DFT results

When the F-terminated diamond(001)/VGe2 interface is calculated with r²SCAN with HSE06 band edges (remark: this method failed its lab check), the n-type SBH is 1.40 eV and the p-type SBH is 3.89 eV.
When a-Ga0.8Nb0.2O1.7 deposited on GaN is calculated with r²SCAN with hybrid band edges (remark: a learned potential made the glass; this method failed a lab check: barrier for electrons), the electron tunneling barrier is 1.026 eV.
When the β-Ga2O3(010)/RhGa interface is calculated with r²SCAN with HSE06 band edges (remark: this method failed its lab check), the n-type SBH is 0.40 eV and the p-type SBH is 3.79 eV.
We ran r²SCAN with HSE06 band edges on the AlN(0001)/YSe interface (remark: this method failed its lab check) and found that its n-type SBH is 0.18 eV and its p-type SBH is 5.43 eV.
When TiS2(0001) covered by hexagonal NbN(10-10) is calculated with r²SCAN+rVV10 with HSE06 band edges (remark: this method failed a lab check: a barrier's change between two metals on one substrate), the n-type SBH is 0.34 eV and the p-type SBH is 0.28 eV.
We ran r²SCAN+rVV10 with HSE06 band edges on WO3(001) covered by HfTe3(001) (remark: this method failed a lab check: a barrier's change between two metals on one substrate) and found that its n-type SBH is -0.12 eV and its p-type SBH is 1.79 eV.
We ran r²SCAN+rVV10 with HSE06 band edges on RbBr(100) covered by TiN(100) (remark: this method failed a lab check: a barrier's change between two metals on one substrate) and found that its n-type SBH is 1.22 eV and its p-type SBH is 4.14 eV.
When NiAl on CdSe(10-10) is calculated with r²SCAN with HSE06 band edges (remark: this method failed a lab check: a barrier's change between two contacts on one III–V crystal; this method failed a lab check: a barrier's change between two nitrides or other such compounds on Si or Ge), the n-type SBH is -0.121 eV and the p-type SBH is 1.54 eV.